formula & symmetry & method & remark & result \\
\hline
Al6P4AsSb & P3m1 & r2SCAN & - & unit cell volume (Z = 1) 267.3 Å³ \\
K2BrI & C2/m, monoclinic & LDA & - & cell volume V 570.1 Å³; number of formula units Z 4; volume per atom 35.63 Å³ \\
AlPd2Mn & P4/mmm, tetragonal & LDA & not the ground state & volume of the conventional unit cell 54.66 Å³; number of formula units Z 1 \\
GaYN2 & Cm, monoclinic & LDA & - & unit-cell volume 334.9 Å³; number of formula units Z 6; volume per atom 13.95 Å³ \\